{"compound": "fluorite-type CoSi₂", "system": "strained +4.5% in shear between [110] and [001]", "measured": "unstrained CoSi2 (Fm-3m): Sommerfeld coefficient = 3.69 mJ/(mol K²) (low-temperature specific heat)", "method": "PBEsol+DMFT", "Sommerfeld parameter γ [mJ/(mol K²)]": 2.616}
{"compound": "Y₂NiRh₃Ge₄", "space_group": "P4̄m2", "method": "DFT (r2SCAN)", "energy above the convex hull [meV/atom]": 80, "E_coh [eV per atom]": 5.29, "DOS(E_F) [per eV per atom]": 0.55, "Sommerfeld parameter γ from the bare DOS at E_F [mJ/(mol K²)]": 12.9, "crystal density [g/cm3]": 8.05}
{"compound": "La₂Au₃Zn₄In", "space_group": "P4̄m2", "method": "DFT (r2SCAN)", "energy above the convex hull [meV/atom]": 15, "E_coh [eV per atom]": 3.23, "DOS(E_F) [per eV per atom]": 0.64, "Sommerfeld parameter γ from the bare DOS at E_F [mJ/(mol K²)]": 15.0, "crystal density [g/cm3]": 9.80, "energy of formation including the spin-orbit interaction [eV per atom]": -0.609}
{"compound": "Ni₂CuSn", "space_group": "I4/mmm", "method": "PBEsol+DMFT", "Sommerfeld parameter γ [mJ/(mol K²)]": 8.656}